| crystal | space group | functional | result |
|---|---|---|---|
| CuZnNiF6 | P42nm | r²SCAN+U | volume of the conventional unit cell (Z = 2) 202.3 Å³ |
| CaAg2GeS3Se | P21 | HSE06 hybrid DFT | volume of the conventional unit cell (16 atoms) 388.4 Å³ |
| B11 TiAg | P4/nmm | r2SCAN meta-GGA | volume of the conventional unit cell (4 atoms) 68.52 Å³; volume per atom 17.13 Å³ |
| UO2H2 | R-3m | SevenNet-l3i5+D3(BJ) (machine-learned potential) | volume of the conventional unit cell (hexagonal axes) 239.3 Å³; number of atoms in the cell 15; volume per atom 15.95 Å³ |
| beta-V$_{2}$Mn$_{2}$O$_{7}$ | - | r²SCAN+U+rVV10 | volume of the conventional unit cell 275.9 Å³; number of atoms in the cell 22; volume per atom 12.54 Å³ |
| ζ-Mn$_{2}$N | Pbcn | r2SCAN meta-GGA | volume of the conventional unit cell 133.1 Å³; number of atoms in the cell 12; volume per atom 11.09 Å³ |
| K2MnFeCl6 | I4/m | r²SCAN+U | volume of the conventional unit cell 491.2 Å³; number of formula units Z 2 |
| monoclinic AsTeI | P2$_{1}$/m | r²SCAN+D4 | volume of the conventional unit cell 200.3 Å³; number of formula units Z 2; volume per atom 33.38 Å³ |